ordered SrTe0.5Se0.5 in R-3m, for T = 300 K by r2SCAN+rVV10 => κL 8.0 W/m·K, isotopically pure lattice thermal conductivity 8.3 W/m·K, phonon thermal conductivity κph in grains of size 100 nm 5.7 W/m·K, thermal diffusivity α (lattice only) 6.7 mm²/s, volumetric specific heat at constant volume 1.20 MJ/(m³ K), heat-capacity-weighted mean anharmonic linewidth relative to frequency (%) 0.84
V2Te2O7F2 in P-1, for T = 300 K by r2SCAN+U+rVV10 => median group velocity of heat-carrying phonons 2.5 km s⁻¹
ε-Ti2N in P4_2/mnm, -4.5% axial strain in the [001] direction by WC => mean density of states in a window of roughly ±0.2 eV centred on EF 0.487 states/eV per atom
Ba2Al3O6F in P-1 by r²SCAN => second-order elastic constant C44 42.6 GPa, second-order elastic constant C55 46.2 GPa, second-order elastic constant C66 45.7 GPa, second-order elastic constant C14 2.4 GPa, second-order elastic constant C15 -2.2 GPa, second-order elastic constant C16 -0.2 GPa
ZrSn3S7Se in R3m by MACE-MPA-0 (machine-learned potential) => minimum optical phonon frequency ω_min at the Γ point (imaginary modes negative) 52.20 cm-1
CsMgAgS2 in Cmme, -3% biaxial strain in the (010) plane by PBEsol => volume per atom 25.4 Å³ per atom
GeZrO3 in P4mm by HSE06 => calculated smallest direct gap 3.515 eV, median photon energy of the optical transitions 7.975 eV
KErTe2 in R-3m by r2SCAN+rVV10 => mean K on-site force constant 33 N/m, mean Er on-site force constant 98 N/m, mean Te on-site force constant 80 N/m
LuBiO4 in P2/c by r²SCAN => conduction-band Fröhlich electron–phonon coupling constant 1.51, e⁻ polaron binding energy 62 meV, electron polaron mass 0.40 mₑ, mean longitudinal optical phonon energy 40 meV
Al7P2As3Sb2 in R3m by HSE06 => calculated band gap 1.01 eV
La2IrO5 in I4/m, (121) surface, ending in O over O and LaIrO by r²SCAN => local magnetic moment of the topmost Ir atoms 1.14 Bohr magnetons
gasparite-(La) (LaAsO4) by HSE06 => electronic dielectric constant 3.38, lowest zone-centre optical mode frequency 76 cm-1, highest zone-centre vibrational frequency including the LO shift 931 cm-1
Sc6ZnAl5 in Cmmm, (010) surface plane, 7.1 Å thick layer by SG4 => mean density of states in a window of roughly ±0.2 eV centred on EF 0.981 states/eV per atom
Co4PdPt4 in I4/mmm by r²SCAN => PDOS(EF) of cobalt 3d orbitals per eV per atom of Co 0.77, PDOS(EF) of palladium 4d orbitals per eV per atom of Pd 0.43, PDOS(EF) of platinum 5d orbitals per eV per atom of Pt 0.50
WAl2 in Cmcm by LDA => mean density of states in a window of roughly ±0.2 eV centred on EF 0.270 states/eV per atom
Ba5Ga6O14 in Cmc2_1 by r²SCAN => electronic dielectric constant 3.44